DFT results

Task: estimate the DFT (r2SCAN) result for ScOF (P2₁/c, #14) (at 600 K).
Answer: lattice thermal conductivity 3.5 W/(m K), isotopically pure lattice thermal conductivity 3.5 W/(m K), lattice thermal conductivity in 100 nm grains 3.2 W/(m K), lattice thermal diffusivity 1.1 mm²/s, isochoric heat capacity 3.16 MJ/(m³ K) and heat capacity weighted anharmonic linewidth percent of frequency 4.3

Q: What does DFT (r2SCAN) give for SrPdTeO6 (P312) (at 600 K)?
A: The lattice thermal conductivity is 4.8 W/(m K), the isotopically pure lattice thermal conductivity is 4.8 W/(m K), the lattice thermal conductivity in 100 nm grains is 3.8 W/(m K), the lattice thermal diffusivity is 1.8 mm²/s, the isochoric heat capacity is 2.70 MJ/(m³ K) and the heat capacity weighted anharmonic linewidth percent of frequency is 1.7.

Q: What does DFT (r2SCAN) give for Sr2PtTiO6 (P21/c) (at 600 K)?
A: The lattice thermal conductivity (a) is 2.3 W/(m K), the lattice thermal conductivity (b) is 2.3 W/(m K) and the lattice thermal conductivity (c) is 2.0 W/(m K).

Task: estimate the DFT (r2SCAN) result for ScAuS₂ (R3̄m, #166) (at 600 K).
Answer: lattice thermal conductivity (a) 3.1 W/(m K), lattice thermal conductivity (b) 3.1 W/(m K) and lattice thermal conductivity (c) 4.3 W/(m K)